Computed values

Within r2SCAN shifted to the HSE06 gap + SOC, FrPb2F5 in I4/mmm, No. 139 is found to have an energy at which direct absorption first reaches 1 per micrometre of 4.17 eV, a calculated absorption onset relative to the band gap of 0.00 eV, an energy at which direct absorption first reaches 10 per micrometre of 4.69 eV, an α at 589 nm (direct transitions only) of 0.00 per μm and an ideal PCE at 0.5 μm absorber thickness (direct transitions only) of 0.0 %.
Within r2SCAN+rVV10 shifted to the HSE06 gap, CuCr(NH3)4O4 in C2/c, No. 15 is found to have an energy at which direct absorption first reaches 1 per micrometre of 3.42 eV, a calculated absorption onset relative to the band gap of 0.05 eV, an energy at which direct absorption first reaches 10 per micrometre of 3.54 eV, an α at 589 nm (direct transitions only) of 0.00 per μm and an ideal PCE at 0.5 μm absorber thickness (direct transitions only) of 1.0 %.
Within r2SCAN+rVV10 shifted to the HSE06 gap, Ra(OH)Cl·2H2O in P4/nmm is found to have an energy at which direct absorption first reaches 1 per micrometre of 6.45 eV, a calculated absorption onset relative to the band gap of 0.11 eV, an energy at which direct absorption first reaches 10 per micrometre of 7.62 eV, an α at 589 nm (direct transitions only) of 0.00 per μm and an ideal PCE at 0.5 μm absorber thickness (direct transitions only) of 0.0 %.
Within r2SCAN+U shifted to the HSE06 gap, FeMoO4F in P4/nmm is found to have an energy at which direct absorption first reaches 1 per micrometre of 3.68 eV, a calculated absorption onset relative to the band gap of 0.38 eV, an energy at which direct absorption first reaches 10 per micrometre of 4.22 eV, an α at 589 nm (direct transitions only) of 0.00 per μm and an ideal PCE at 0.5 μm absorber thickness (direct transitions only) of 0.8 %.
Within r2SCAN shifted to the HSE06 gap, In2WO6 in P212121 is found to have an energy at which direct absorption first reaches 1 per micrometre of 4.32 eV, a calculated absorption onset relative to the band gap of 0.14 eV, an energy at which direct absorption first reaches 10 per micrometre of 4.63 eV, an α at 589 nm (direct transitions only) of 0.00 per μm and an ideal PCE at 0.5 μm absorber thickness (direct transitions only) of 0.0 %.
LiPbBrF2 in Cmcm, No. 63 was studied in r2SCAN shifted to the HSE06 gap, where its energy at which direct absorption first reaches 1 per micrometre equals 5.25 eV, its calculated absorption onset relative to the band gap equals 0.42 eV, its energy at which direct absorption first reaches 10 per micrometre equals 5.44 eV, its α at 589 nm (direct transitions only) equals 0.00 per μm and its ideal PCE at 0.5 μm absorber thickness (direct transitions only) equals 0.0 %.